DFT results

Formula	Space group	Theory	EFG tensor eigenvalue Vzz for Co [×10²¹ V/m²]	Electric field gradient asymmetry η at the cobalt nucleus	Co quadrupolar coupling constant CQ (absolute value) [MHz]	Frequency of the uppermost Co NQR line [MHz]
CoIr₂	Cmcm	r²SCAN	3.13	0.50	31.8	6.63